1. CuAlAsBr [R3m]: PBE+D3 volume of the unit cell (hexagonal axes, 12 atoms) 259.3 Å³
2. dreyerite (BiVO4): PET-OMat-S (machine-learned potential) volume of the unit cell 356.6 Å³, number of atoms in the cell 24
3. half-Heusler ScAuSn: r²SCAN volume of the unit cell (Z = 4) 269.9 Å³
4. SbNbTe4 [Pmn2_1]: PBE+D3(BJ) volume of the unit cell 327.4 Å³, number of formula units Z 2, volume per atom 27.29 Å³
5. NaAg4Br5 [I4/mmm]: GFN1-xTB (tight binding) volume of the unit cell (20 atoms) 497.0 Å³
6. SrAg2S2 [C2/c]: SevenNet-l3i5 (machine-learned potential) volume of the unit cell (20 atoms) 466.8 Å³, volume per atom 23.34 Å³
7. wurtzite CdSe [P6_3mc]: HSE06+D3(BJ) volume of the unit cell 111.0 Å³, number of formula units Z 2, volume per atom 27.76 Å³
8. ordered Mg0.5Zn0.5S0.5Se0.5 [P3m1]: PET-OMAD-S (machine-learned potential) volume of the unit cell 179.6 Å³, number of atoms in the cell 8
9. V2CrNiIr2Al2 [P-4m2]: r²SCAN volume of the unit cell (8 atoms) 104.9 Å³, volume per atom 13.11 Å³
10. MgIn2GeN4 [Pmn21]: r2SCAN+rVV10 volume of the unit cell (16 atoms) 216.2 Å³
11. KTlBi [C2/m]: r2SCAN+rVV10 volume of the unit cell (Z = 4) 424.3 Å³
12. NaV2O4 [C2/c]: PBEsol volume of the unit cell (28 atoms) 313.3 Å³